First-principles data

monoclinic Ba$_{2}$Pd$_{6}$ZnGe [C2/m] / r2SCAN meta-GGA / energy above the ground-state hull 58 meV per atom / cohesive energy of the solid 4.00 eV per atom / N(E$_{F}$) 0.29 per eV per atom / bare Sommerfeld coefficient 6.8 mJ/(mol K²) / density 8.04 g/cm³
tetragonal La$_{2}$Ni$_{3}$OsSi$_{4}$ [P$\bar{4}$m2] / r2SCAN meta-GGA / energy above the ground-state hull 0.0 meV per atom / cohesive energy of the solid 5.64 eV per atom / N(E$_{F}$) 0.37 per eV per atom / bare Sommerfeld coefficient 8.8 mJ/(mol K²) / density 7.65 g/cm³ / formation energy with SOC -0.776 eV per atom
Ti2CrPt9 [P4/mmm] / r2SCAN meta-GGA / energy above the ground-state hull 0.0 meV per atom / cohesive energy of the solid 6.08 eV per atom / N(E$_{F}$) 0.66 per eV per atom / bare Sommerfeld coefficient 18.6 mJ/(mol K²) / density 17.55 g/cm³ / formation energy with SOC -0.724 eV per atom
orthorhombic FeSb [Pmma] / r²SCAN+rVV10 / energy above the ground-state hull 95 meV per atom / cohesive energy of the solid 3.76 eV per atom / N(E$_{F}$) 0.47 per eV per atom / bare Sommerfeld coefficient 2.22 mJ/(mol K²) / density 7.51 g/cm³ / formation energy with SOC 0.098 eV per atom; vs lab value: FeSb (P63/mmc): formation enthalpy = -10 kJ/mol (298 K); FeSb (hexagonal, P63/mmc): density = 8.05 g/cm³ (X-ray diffraction)
hexagonal BaCu$_{3}$Zn$_{2}$ [P6/mmm] / r2SCAN meta-GGA / energy above the ground-state hull 80 meV per atom / cohesive energy of the solid 2.83 eV per atom / N(E$_{F}$) 0.43 per eV per atom / bare Sommerfeld coefficient 6.12 mJ/(mol K²) / density 7.12 g/cm³
orthorhombic LaZn$_{2}$Al$_{5}$ [Immm] / r2SCAN meta-GGA / energy above the ground-state hull 86 meV per atom / cohesive energy of the solid 3.33 eV per atom / N(E$_{F}$) 0.48 per eV per atom / bare Sommerfeld coefficient 9.12 mJ/(mol K²) / density 4.50 g/cm³
La2Rh3InGe4 [P-4m2] / r2SCAN meta-GGA / energy above the ground-state hull 62 meV per atom / cohesive energy of the solid 5.02 eV per atom / N(E$_{F}$) 0.51 per eV per atom / bare Sommerfeld coefficient 12.0 mJ/(mol K²) / density 8.37 g/cm³
monoclinic FeNi$_{8}$Pt$_{2}$ [C2/m] / r2SCAN meta-GGA / energy above the ground-state hull 30 meV per atom / cohesive energy of the solid 4.93 eV per atom / N(E$_{F}$) 0.80 per eV per atom / bare Sommerfeld coefficient 20.8 mJ/(mol K²) / density 11.88 g/cm³ / formation energy with SOC -0.089 eV per atom